First-principles data

GGA-PBEsol gives Rb2Mg5Sn3 (space group I4/mmm) a conventional cell volume (Z = 2) of 590.5 Å³.
r²SCAN predicts that Cs5(O2)2(OH)3·H2O (space group P1) has a volume of the conventional unit cell (Z = 1) of 347.4 Å³.
GGA-PBEsol predicts that KScTi2O6 (space group Amm2) has a unit-cell volume (Z = 2) of 233.1 Å³ and a volume per atom of 11.65 Å³.
r²SCAN predicts that Cd3Hg2STe4 (space group R3m) has a cell volume V (hexagonal axes) of 998.4 Å³ and a number of formula units Z of 3.
GGA-PBEsol predicts that Cr4AlN3 (space group P6_3/mmc) has a unit cell volume of 155.0 Å³ and a number of formula units Z of 2.
r²SCAN+rVV10 gives K2NaP (space group P63/mmc) a unit cell volume of 238.1 Å³, a number of formula units Z of 2 and a volume per atom of 29.76 Å³.
GGA-PBEsol gives Sr2CaLaNi8 (space group R3m) a conventional cell volume (hexagonal axes, Z = 3) of 563.8 Å³.
r²SCAN gives Ba2CuO2F (space group R-3m) a unit cell volume (hexagonal axes, 18 atoms) of 387.2 Å³.
rVV10 predicts that Y2GeCl2 (space group R-3m) has a cell volume (hexagonal axes, Z = 3) of 398.2 Å³ and a volume per atom of 26.55 Å³.
LDA gives La2O3 (space group R-3c) a cell volume V (hexagonal axes) of 500.1 Å³ and a number of formula units Z of 6.
rev-vdW-DF2 predicts that ZnSnO3 (space group R3m) has a cell volume V (hexagonal axes) of 192.5 Å³ and a number of formula units Z of 3.
PET-OMAD-S+D3(BJ) (machine-learned potential) gives ZrPt2S6 (space group C2/m) (remark: doubtful: it relaxed to a cell whose proportions differ from the given one's by over 8%) a volume of the conventional unit cell (Z = 2) of 319.2 Å³.
HSE predicts that HfCu2In (space group Fm-3m) has a conventional cell volume (16 atoms) of 260.6 Å³.
r²SCAN predicts that Rb2AcF5 (space group Cmcm) has a volume of the unit cell of 669.1 Å³ and a number of formula units Z of 4.
GGA-PBEsol predicts that SiC2N4 (space group Pn-3m) has a unit cell volume (14 atoms) of 298.0 Å³.
r²SCAN+rVV10 gives La4Sn2BrCl3 (space group P-3m1) a unit-cell volume of 626.0 Å³ and a number of atoms in the cell of 20.
HSE predicts that PtAgCuAl3 (space group Pmm2) has a unit cell volume (Z = 1) of 103.9 Å³ and a volume per atom of 17.32 Å³.
AM05 gives MgZnO2 (space group Cm) a unit cell volume of 385.3 Å³ and a number of atoms in the cell of 32.
HSE12 gives Sc2TeS (space group P4/mmm) a unit cell volume of 86.02 Å³ and a number of formula units Z of 1.
r²SCAN predicts that Y2C3N6 (space group C2/m) has a unit-cell volume (Z = 2) of 280.4 Å³ and a volume per atom of 12.74 Å³.
MACE-MPA-0 (machine-learned potential) predicts that Ge4SnS4Te (space group R3m) (remark: doubtful: it relaxed to a cell whose proportions differ from the given one's by over 8%) has a unit cell volume (hexagonal axes) of 709.1 Å³, a number of formula units Z of 3 and a volume per atom of 23.64 Å³.
GGA-PBEsol gives CsRb3Li2Sb2 (space group Pm) a volume of the conventional unit cell of 313.2 Å³ and a number of formula units Z of 1.
rigid-ion Morse (force field) gives SrCaTi2O6 (space group P4/mmm) a volume of the conventional unit cell (10 atoms) of 117.3 Å³.
GGA-PBEsol predicts that Mo2Zn (space group P-3m1) has a cell volume (3 atoms) of 44.41 Å³.